Calculated properties

We ran r²SCAN on HfRuIrIn (F-43m) and found that its cell volume V is 266.0 Å³ and its number of formula units Z is 4.
We ran PET-OMat-S+D3(BJ) (machine-learned potential) on CdMg2S2Se (R3m) and found that its unit cell volume (hexagonal axes) is 437.7 Å³ and its number of atoms in the cell is 18.
We ran r²SCAN on CsLiHfF₆ (P312) and found that its volume of the conventional unit cell is 166.7 Å³ and its number of formula units Z is 1.
We ran r²SCAN on TiFePd₆ (P4/mmm) and found that its unit cell volume (8 atoms) is 116.7 Å³.
We ran PBEsol on UPb2 (Cmmm) and found that its conventional cell volume is 315.9 Å³, its number of atoms in the cell is 12 and its volume per atom is 26.33 Å³.
When LiZrGe (P4/nmm) is calculated with r²SCAN, the unit-cell volume is 105.5 Å³, the number of formula units Z is 2 and the volume per atom is 17.59 Å³.
When Sc₂AsSe (P4/mmm) is calculated with rev-vdW-DF2, the conventional cell volume (Z = 1) is 80.19 Å³.
When CrRhPt₄ (Cm) is calculated with PBEsol, the conventional cell volume (Z = 2) is 171.2 Å³.
We ran LDA on zinc-blende mercury selenide and found that its cell volume V (8 atoms) is 225.4 Å³.
When Sr₄Nb₃SbO₁₄ (Cm) is calculated with SevenNet-l3i5 (machine-learned potential), the unit cell volume (44 atoms) is 639.5 Å³.
When Pt₁₁PS₂₄ (R-3) is calculated with rev-vdW-DF2, the cell volume V (hexagonal axes, Z = 3) is 1974 Å³ and the volume per atom is 18.28 Å³.
When YFeAsO₆ (P-1) is calculated with r2SCAN+U+rVV10, the volume of the conventional unit cell (Z = 8) is 841.7 Å³ and the volume per atom is 11.69 Å³.
When WRu (P42/mmc) is calculated with r²SCAN, the unit cell volume is 120.4 Å³ and the number of atoms in the cell is 8.
When InGaSSe (P63mc) is calculated with rev-vdW-DF2, the unit cell volume is 205.8 Å³ and the number of formula units Z is 2.
We ran PBEsol on Fe₂Pd₆Cu (Fmmm) and found that its unit-cell volume is 493.0 Å³ and its number of formula units Z is 4.
We ran HSE06 on TaNi₂ (Fmmm) and found that its volume of the unit cell (12 atoms) is 154.4 Å³.
When HfZrO (Cmmm) is calculated with HSE06, the volume of the unit cell (12 atoms) is 187.8 Å³.
We ran rVV10 on AsSb₂S₄ (R-3m) and found that its cell volume (hexagonal axes) is 501.6 Å³ and its number of formula units Z is 3.
When MoZrN₂ (P-6m2) is calculated with LAK, the volume of the conventional unit cell is 45.24 Å³ and the number of atoms in the cell is 4.
We ran rev-vdW-DF2 on GaAlSeS (P3m1) and found that its volume of the conventional unit cell is 93.62 Å³ and its number of formula units Z is 1.
We ran r2SCAN+rVV10 on Ca₃SiO (C2/c) and found that its volume of the unit cell is 1654 Å³ and its number of formula units Z is 12.
When Zn₃Tl₂Se₆ (R3) is calculated with PBEsol, the unit cell volume (hexagonal axes) is 836.2 Å³, the number of formula units Z is 3 and the volume per atom is 25.34 Å³.
We ran r²SCAN on TlPu₂F₇ (Cmmm) and found that its cell volume V (Z = 2) is 396.2 Å³.
We ran r²SCAN on Ba₂NpTaO₆ (C2/m) and found that its unit cell volume (20 atoms) is 316.4 Å³.